Calculated properties

| Formula | Space group | experiment | Theory | Remark | Result |
|---|---|---|---|---|---|
| NpNaSeS | R3m, no. 160 | - | r2SCAN+rVV10 | - | distance to the convex hull 69 meV per atom; cohesive energy of the solid 4.70 eV atom⁻¹; ρ_calc 5.95 g cm⁻³; E_form (SOC) -1.644 eV atom⁻¹ |
| ferrous chloride (FeCl2) | C2/m, no. 12 | FeCl2 (lawrencite, R-3m): density 3.16 g/cm³ (specific gravity) | r2SCAN+U+rVV10 | - | distance to the convex hull 0.0 meV per atom; ρ_calc 3.26 g cm⁻³ |
| Li2Sr2AlP3O12 | P21/c, no. 14 | Li2Sr2AlP3O12 (monoclinic): density 3.531 g/cm³ (calculated from X-ray cell) | r2SCAN meta-GGA | - | distance to the convex hull 0.0 meV per atom; cohesive energy of the solid 5.65 eV atom⁻¹; ρ_calc 3.55 g cm⁻³ |
| UTl2Cl6 | C2/m, no. 12 | - | r2SCAN+U | - | distance to the convex hull 10 meV per atom; ρ_calc 5.02 g cm⁻³ |
| CrTl5Br8 | Cmmm, no. 65 | - | r2SCAN+U+rVV10 | - | distance to the convex hull 76 meV per atom; ρ_calc 5.28 g cm⁻³; E_form (SOC) -0.834 eV atom⁻¹ |
| Rb2PtAs2 | Cmcm | - | r2SCAN+rVV10 | - | distance to the convex hull 0.0 meV per atom; cohesive energy of the solid 3.38 eV atom⁻¹; ρ_calc 5.73 g cm⁻³; E_form (SOC) -0.582 eV atom⁻¹ |
| MgSe2 | R-3m | - | r2SCAN meta-GGA | - | distance to the convex hull 117 meV per atom; cohesive energy of the solid 3.13 eV atom⁻¹; ρ_calc 4.07 g cm⁻³ |
| RhGaSr2O5 | Cmc21, no. 36 | - | r2SCAN meta-GGA | - | distance to the convex hull 46 meV per atom; cohesive energy of the solid 5.11 eV atom⁻¹; ρ_calc 6.17 g cm⁻³ |
| C3H6N2O4 | P21/c | - | r2SCAN+rVV10 | - | distance to the convex hull 425 meV per atom; cohesive energy of the solid 4.28 eV atom⁻¹; ρ_calc 1.71 g cm⁻³ |
| ZnTi2O10P2 | Fdd2, no. 43 | - | r2SCAN meta-GGA | - | distance to the convex hull 82 meV per atom; cohesive energy of the solid 5.69 eV atom⁻¹; ρ_calc 3.58 g cm⁻³ |
| SnAg2F8 | C2/m, no. 12 | - | r2SCAN meta-GGA | - | distance to the convex hull 33 meV per atom; cohesive energy of the solid 3.36 eV atom⁻¹; ρ_calc 5.24 g cm⁻³; E_form (SOC) -1.906 eV atom⁻¹ |
| CoK4O4 | P42/nmc, no. 137 | - | r2SCAN+U | - | distance to the convex hull 20 meV per atom; ρ_calc 2.92 g cm⁻³ |
| RuAgTl2Cl6 | C2/m, no. 12 | - | r2SCAN+rVV10 | - | distance to the convex hull 18 meV per atom; cohesive energy of the solid 3.22 eV atom⁻¹; ρ_calc 5.57 g cm⁻³; E_form (SOC) -0.934 eV atom⁻¹ |
| Hf2CoSrN4 | Cmcm, no. 63 | - | r2SCAN meta-GGA | - | distance to the convex hull 0.0 meV per atom; cohesive energy of the solid 6.18 eV atom⁻¹; ρ_calc 9.13 g cm⁻³; E_form (SOC) -1.381 eV atom⁻¹ |
| Lu2Te5O13 | P-1, no. 2 | - | r2SCAN+rVV10 | - | distance to the convex hull 1 meV per atom; cohesive energy of the solid 4.83 eV atom⁻¹; ρ_calc 6.78 g cm⁻³; E_form (SOC) -1.880 eV atom⁻¹ |
| Mn4P7O24 | P-1, no. 2 | - | r2SCAN+U | - | distance to the convex hull 21 meV per atom; ρ_calc 3.14 g cm⁻³ |
| AlMnSi | Pnma, no. 62 | - | r2SCAN meta-GGA | - | distance to the convex hull 62 meV per atom; cohesive energy of the solid 4.09 eV atom⁻¹; ρ_calc 5.14 g cm⁻³ |
| Y4N2Se2S | C2/m, no. 12 | - | r2SCAN meta-GGA | - | distance to the convex hull 0.0 meV per atom; cohesive energy of the solid 5.95 eV atom⁻¹; ρ_calc 4.75 g cm⁻³ |
| Cs2NaPCl6 | Fm-3m | - | r2SCAN+rVV10 | - | distance to the convex hull 33 meV per atom; cohesive energy of the solid 3.10 eV atom⁻¹; ρ_calc 3.23 g cm⁻³ |
| CuTbS2 | P21/c, no. 14 | - | r2SCAN meta-GGA | 4f levels left out | distance to the convex hull 0.0 meV per atom; ρ_calc 6.38 g cm⁻³ |
| Yb2SiS4 | P21/m, no. 11 | - | r2SCAN meta-GGA | - | distance to the convex hull 62 meV per atom; cohesive energy of the solid 4.60 eV atom⁻¹; ρ_calc 5.52 g cm⁻³; E_form (SOC) -1.643 eV atom⁻¹ |
| V2MgO4 | P1, no. 1 | V2MgO4 (spinel, Fd-3m): density 4.246 g/cm³ (X-ray density) | r2SCAN+U | - | distance to the convex hull 56 meV per atom; ρ_calc 4.24 g cm⁻³ |
| CsSbS6 | P21/c, no. 14 | - | r2SCAN+rVV10 | - | distance to the convex hull 0.0 meV per atom; cohesive energy of the solid 3.22 eV atom⁻¹; ρ_calc 3.25 g cm⁻³; E_form (SOC) -0.460 eV atom⁻¹ |
| RuInF6 | C2/m, no. 12 | - | r2SCAN+rVV10 | - | distance to the convex hull 75 meV per atom; cohesive energy of the solid 4.11 eV atom⁻¹; ρ_calc 5.24 g cm⁻³ |